Crystal; Symmetry; Theory; Result
Y4AsP2S; P2/m; r2SCAN; "energy above the ground-state hull 6 meV atom⁻¹; cohesive energy per atom 5.65 eV atom⁻¹; DOS at the Fermi level 0.20 per eV per atom; band value of the electronic specific heat coefficient 3.76 mJ/(mol K²); calculated density 4.75 g/cm³"
MnNi4Cu3; P2/c; r2SCAN; "energy above the ground-state hull 89 meV atom⁻¹; cohesive energy per atom 4.20 eV atom⁻¹; DOS at the Fermi level 0.77 per eV per atom; band value of the electronic specific heat coefficient 14.56 mJ/(mol K²); calculated density 8.89 g/cm³"
SrAg2VS4; I222; r2SCAN; "energy above the ground-state hull 50 meV atom⁻¹; cohesive energy per atom 4.02 eV atom⁻¹; DOS at the Fermi level 0.31 per eV per atom; band value of the electronic specific heat coefficient 5.92 mJ/(mol K²); calculated density 4.52 g/cm³"
Re3Ge7; Cmcm; r2SCAN; "energy above the ground-state hull 31 meV atom⁻¹; cohesive energy per atom 4.95 eV atom⁻¹; DOS at the Fermi level 0.16 per eV per atom; band value of the electronic specific heat coefficient 3.7 mJ/(mol K²); calculated density 10.98 g/cm³; formation energy per atom including spin-orbit coupling 0.058 eV atom⁻¹"
Zr3Ir2Si3; Cmcm; r2SCAN; "energy above the ground-state hull 41 meV atom⁻¹; cohesive energy per atom 6.77 eV atom⁻¹; DOS at the Fermi level 0.59 per eV per atom; band value of the electronic specific heat coefficient 11.12 mJ/(mol K²); calculated density 9.26 g/cm³; formation energy per atom including spin-orbit coupling -1.100 eV atom⁻¹"
Rh2In2Sn; P-3m1; r2SCAN; "energy above the ground-state hull 10 meV atom⁻¹; cohesive energy per atom 4.26 eV atom⁻¹; DOS at the Fermi level 0.41 per eV per atom; band value of the electronic specific heat coefficient 4.75 mJ/(mol K²); calculated density 9.62 g/cm³; formation energy per atom including spin-orbit coupling -0.475 eV atom⁻¹"
Nb5VMo4; P4/mmm; r2SCAN; "energy above the ground-state hull 26 meV atom⁻¹; cohesive energy per atom 6.03 eV atom⁻¹; DOS at the Fermi level 0.76 per eV per atom; band value of the electronic specific heat coefficient 17.9 mJ/(mol K²); calculated density 9.01 g/cm³"
SmMgIn; P-62m; r2SCAN; "energy above the ground-state hull 0.0 meV atom⁻¹; DOS at the Fermi level 0.13 per eV per atom; band value of the electronic specific heat coefficient 0.90 mJ/(mol K²); calculated density 6.08 g/cm³"
Y2SbO2; I4/mmm; r2SCAN; "energy above the ground-state hull 0.0 meV atom⁻¹; cohesive energy per atom 6.27 eV atom⁻¹; DOS at the Fermi level 0.13 per eV per atom; band value of the electronic specific heat coefficient 1.50 mJ/(mol K²); calculated density 5.61 g/cm³; formation energy per atom including spin-orbit coupling -2.976 eV atom⁻¹"
GdYAsI2; P3m1; r2SCAN+rVV10; "energy above the ground-state hull 0.0 meV atom⁻¹; cohesive energy per atom 4.63 eV atom⁻¹; DOS at the Fermi level 0.26 per eV per atom; band value of the electronic specific heat coefficient 3.10 mJ/(mol K²); calculated density 5.97 g/cm³; formation energy per atom including spin-orbit coupling -1.699 eV atom⁻¹"
Ba2PdZn2; C2/m; r2SCAN; "energy above the ground-state hull 30 meV atom⁻¹; cohesive energy per atom 2.61 eV atom⁻¹; DOS at the Fermi level 0.60 per eV per atom; band value of the electronic specific heat coefficient 7.05 mJ/(mol K²); calculated density 5.62 g/cm³"
La4ON3; Cmmm; r2SCAN; "energy above the ground-state hull 0.0 meV atom⁻¹; cohesive energy per atom 6.09 eV atom⁻¹; DOS at the Fermi level 0.20 per eV per atom; band value of the electronic specific heat coefficient 3.68 mJ/(mol K²); calculated density 7.00 g/cm³"